Computed values

## Bi2Ba3O6 in P-1, holes
r²SCAN+SOC results
remark: The holes are so heavy that they may hop rather than move in bands, which the calculation assumes
S at carrier concentration 1e+18 cm⁻³ and T = 900 K: 751 uV/K
S at carrier concentration 1e+19 cm⁻³ and T = 900 K: 552 uV/K
S at carrier concentration 1e+20 cm⁻³ and T = 900 K: 354 uV/K
S at carrier concentration 1e+21 cm⁻³ and T = 900 K: 157 uV/K

## zirconium diarsenide in Pnma
r²SCAN+SOC results
remark: The undoped crystal's own electrons and holes change the coefficient by 10 μV/K or more up to 10²⁰ per cm³ at 300 K, up to 10²¹ at 600 K and up to 10²¹ at 900 K, and the second set's often at heavier doping and lower temperature too. Those values, of which some even have their sign reversed, hang on the overlap, and on giving electrons and holes the same relaxation time. r2SCAN can close a real gap. HSE06 gives these bands no gap
ratio of c-axis electrical conductivity to relaxation time at 300 K without doping: 26 ×10¹⁸ per Ω m s
ratio of c-axis electrical conductivity to relaxation time at 600 K without doping: 29 ×10¹⁸ per Ω m s
ratio of c-axis electrical conductivity to relaxation time at 900 K without doping: 33 ×10¹⁸ per Ω m s